## K2NiF4-type Ca2GeO4 in I4/mmm, Ga on Ge's site
the study of a defect in DD-RSH-CAM (with r2SCAN's lattice and size correction) results
EC − ED (DD-RSH-CAM): 5.01 eV
defect acceptor ionization energy EA − EV from DD-RSH-CAM: 1.83 eV
DD-RSH-CAM energy separation between the deepest defect level and the nearer of the VBM and CBM: 1.83 eV

## rhombohedral ordered Ba0.5Sr0.5O in R-3m, #166, oxygen self-interstitial (O_i)
the study of a defect in DD-RSH-CAM (on r2SCAN's structures) results
EC − ED (DD-RSH-CAM): 4.32 eV
defect acceptor ionization energy EA − EV from DD-RSH-CAM: 3.69 eV
DD-RSH-CAM energy separation between the deepest defect level and the nearer of the VBM and CBM: 1.69 eV

## antifluorite magnesium methanide, carbon antisite on the magnesium site (C_Mg)
the study of a defect in DD-RSH-CAM (with r2SCAN's lattice and size correction) results
EC − ED (DD-RSH-CAM): 0.92 eV
defect acceptor ionization energy EA − EV from DD-RSH-CAM: 1.53 eV
DD-RSH-CAM energy separation between the deepest defect level and the nearer of the VBM and CBM: 0.63 eV